{"compound": "tetragonal MnPd5As", "space_group": "P4/mmm, tetragonal", "method": "r2SCAN meta-GGA", "shear modulus [GPa]": 61.7, "Young's modulus E [GPa]": 164, "Poisson ratio (ν)": 0.33, "crystallographic density Dx [g cm⁻³]": 10.1, "bulk modulus −V(∂P/∂V) [GPa]": 160, "universal anisotropy index A^U": 0.26}
{"compound": "monoclinic C12H12CoN4O4", "space_group": "C2/c, monoclinic", "method": "r2SCAN+rVV10", "ratio of bulk to shear moduli (K/G)": 3.02, "longitudinal elastic wave velocity (vl) [km s⁻¹]": 3.72, "transverse wave speed cT [km s⁻¹]": 1.79, "mean sound speed [km s⁻¹]": 2.01, "Debye temperature (ΘD) [K]": 281, "glass limit of κ_lat [W/m-K]": 0.90}
{"compound": "LiNbO3-type zinc metagermanate", "system": "copper-on-zinc substitution (CuZn), 1 in 8", "method": "PBEsol+SOC", "net spin magnetisation per cell [Bohr magnetons]": 0.996, "largest on-site spin moment [Bohr magnetons]": 0.612, "highest atom-resolved orbital moment mL in absolute value [Bohr magnetons]": 0.150}
{"compound": "orthorhombic Sr3Ag8", "space_group": "Immm, orthorhombic", "method": "r2SCAN meta-GGA", "maximum ρλ over the transport axes [×10⁻¹⁶ Ω m²]": 28.1}
{"compound": "tetragonal Pr2ScSi2", "space_group": "P4/mbm, tetragonal", "method": "r2SCAN meta-GGA", "crystallographic density Dx [g cm⁻³]": 5.15, "decomposition energy (negative if stable) [meV per atom]": -4, "D(EF) [per eV per atom]": 0.61}
{"compound": "K2LiBP2O8", "space_group": "P21/c", "method": "r2SCAN meta-GGA", "mh* (2° from c*) [m₀]": 9.1, "mh* (∥ b) [m₀]": 14, "effective hole mass along a direction 2° from the a axis [m₀]": 36}
{"compound": "Fm-3m NaCl(100) on P4/mmm K2PdCl4(111)", "method": "r2SCAN+rVV10", "ideal work of separation [J/m^2]": 0.183, "d_min (film–substrate) [Å]": 2.62, "interfacial dipole energy [eV]": -0.274}
{"compound": "monoclinic Sr2Ru2Si2C", "space_group": "C2/m, monoclinic", "method": "r2SCAN meta-GGA", "Sr 4d partial density of states at the Fermi level per eV per Sr atom": 0.24, "Ru 4d partial density of states at the Fermi level per eV per Ru atom": 0.37, "Si 3p partial density of states at the Fermi level per eV per Si atom": 0.21, "C 2p partial density of states at the Fermi level per eV per C atom": 0.14}